Simulation summary

Compound	Space group	Case	Theory	Remark	Result	experimental value
triclinic Ba3 Be2 O8 Sr3	P1	-	r2SCAN	-	heat of formation -2.9 eV/atom	-
monoclinic Ge3 Pt4 Si1	Pm	ε_biax = +2% in the (100) plane, all other strains zero	r2SCAN	-	average nearest-neighbour interatomic distance 2.471 Å; minimum first-shell distance around Pt 2.392 Å; distance from Pt to its farthest first-shell neighbor 3.159 Å	-
tetragonal TlSe	I4/mcm	-	MS2	-	heat of formation -0.3 eV/atom	formation enthalpy = -61.1 kJ/mol, or -0.317 eV/atom (tetragonal, 298 K)
tetragonal Mn2 Rh1 V1	P4/mmm	-	r2SCAN	metallic, and in good metals electrons carry most of the heat	B/G ratio 1.68; longitudinal sound velocity v_L 5.76 km s⁻¹; v_t 3.32 km s⁻¹; v_m 3.69 km s⁻¹; Debye characteristic temperature 458 K; minimum lattice contribution to the thermal conductivity 1.2 W m⁻¹ K⁻¹	-
monoclinic Sb3 Sc1 Se4 Te2	Pm	ultrathin sheet, 1-layer slab	r2SCAN+D3(BJ)	-	cleavage energy E_cl 0.4 J/m²	-
LaSi on CdSe(0001)	-	-	r2SCAN	-	areal energy density of the interface -1.87 J/m²	-
tetragonal Cd3 Mg1 Te4	I-42m	Vac_Cd×, Wyckoff position 4d at (0, 0.5, 0.25), in the Cd-rich limit	r2SCAN+rVV10	-	E_f 3.1 eV	-
MgRuAl	I4mm	-	r2SCAN	-	real permittivity ε′ at 633 nm 3.3; imaginary part of the dielectric function at 633 nm 13	-
AuRhSe4	C2/m	-	r2SCAN	-	plasma energy 1.03 eV; square root of the mean-square Fermi velocity 3.13 ×10⁵ m/s; ρ_0 × λ 163 ×10⁻¹⁶ Ω m²; minimum plasma energy ħω_p 0.60 eV; maximum plasma energy ħω_p 1.25 eV; best-axis ρλ 114 ×10⁻¹⁶ Ω m²	-
Mg3Ag2Zn2P4	P-3m1	-	r2SCAN	-	heat of formation -0.3 eV/atom	-
tetragonal Ag1 La5	P4/mmm	+2% equibiaxial strain in (110)	MS-B86bl	-	electronic density of states near the Fermi level (within about 0.2 eV) 1.538 states/eV per atom; E(ε) − E(0) 2.558 meV per atom; mean in-plane stress σ_∥ (positive = tensile) 0.667 GPa	-
tetragonal Pt1 Ta1	P4/mmm	-	r2SCAN	-	Bader partial charge averaged over Ta sites 1.17 e; Bader partial charge averaged over Pt sites -1.17 e	-
triclinic F1 O4 Rh1 S1	P-1	-	HSE06	-	theoretical minimum direct band gap 3.30 eV; theoretical band gap with SOC 3.22 eV	-
monoclinic Ag1 Au1 C6 Cu1 Na3	Cm	-	B3LYP	-	mean atomic volume 19 Å^3/atom	-
trigonal Nb1 P2 Sb2 Ti3	P3m1	under uniaxial strain of +1.5% in the [0001] direction	r2SCAN+SOC	-	electronic density of states near the Fermi level (within about 0.2 eV) 0.419 states/eV per atom	-
RhPd5	P4/mmm	-	r2SCAN	-	zz component of the Rh electric-field-gradient tensor in its principal axis system -2.09 ×10²¹ V/m²; quadrupole asymmetry parameter for rhodium 0.00	-